Y2Rh3Ge (space group R-3m)
functional: DFT-r2SCAN
cell volume per atom: 17.6 Å³ per atom

orthorhombic Pt5Al (space group Cmmm, no. 65)
functional: DFT-r2SCAN
Pt-5d N(EF) per eV per Pt atom: 0.94
Al-3p N(EF) per eV per Al atom: 0.11

monoclinic La4PtTe2S (space group P2/m, no. 10)
functional: r²SCAN+rVV10
average volume of lanthanum atoms by Bader partitioning: 23.4 Å³
average volume of platinum atoms by Bader partitioning: 36.1 Å³
average volume of tellurium atoms by Bader partitioning: 41.4 Å³
average volume of sulfur atoms by Bader partitioning: 29.7 Å³

cubic CaV2Al20 (space group Fd-3m, no. 227)
functional: DFT-r2SCAN
plasma frequency: 2.71 eV
Fermi velocity vF (rms): 3.83 ×10⁵ m/s
electrical resistivity times electron MFP: 28.5 ×10⁻¹⁶ Ω m²

In2SiF6 (space group Fmmm), holes
functional: r²SCAN+SOC
thermopower S with 1e+18 carriers/cm³ at 600 K: 611 μV K⁻¹
thermopower S with 1e+19 carriers/cm³ at 600 K: 414 μV K⁻¹
thermopower S with 1e+20 carriers/cm³ at 600 K: 220 μV K⁻¹
thermopower S with 1e+21 carriers/cm³ at 600 K: 68 μV K⁻¹

CsCl-type HfRh
functional: DFT-r2SCAN
G-modulus: 25 GPa
Young's modulus: 72 GPa

tetragonal SrAg2Ga2 (space group P4/nmm, no. 129)
functional: DFT-r2SCAN
plasma frequency: 5.35 eV
Fermi velocity vF (rms): 7.30 ×10⁵ m/s
electrical resistivity times electron MFP: 13.1 ×10⁻¹⁶ Ω m²
smallest intraband plasma frequency: 3.66 eV
largest principal value of ωp: 6.02 eV
product of bulk resistivity and mean free path (ρ0λ) along the optimal axis: 10.2 ×10⁻¹⁶ Ω m²

non-crystalline Si0.58B0.42O1.79
functional: r²SCAN+rVV10
remark: a learned potential made the glass; the cells have voids
⟨Z*⟩ of B: 2.23 e
⟨Z*⟩ of O: -1.57 e
⟨Z*⟩ of Si: 3.24 e

rutile TiO2 (space group P42/mnm), Ru on Ti's site
functional: r²SCAN with HSE06 band edges
number of unpaired electrons in the +4 charge state: 0.00
number of unpaired electrons in the +3 charge state: 1
number of unpaired electrons in the +1 charge state: 3
number of unpaired electrons in the 0 charge state: 2
number of unpaired electrons in the -1 charge state: 1

YAsP4 (space group P21/m), at 600 K
functional: DFT-r2SCAN
frequency below which phonons contribute 50% of κL: 60 cm⁻¹
frequency below which phonons contribute 90% of κL: 129 cm⁻¹

La4PdAl (space group P21/m)
functional: DFT-r2SCAN
DOS at the Fermi level: 1.00 per eV per atom

ZrPtZn (space group Cmcm)
functional: DFT-r2SCAN
λe-ph: 0.755
electron MFP at 300 K: 4.237 nm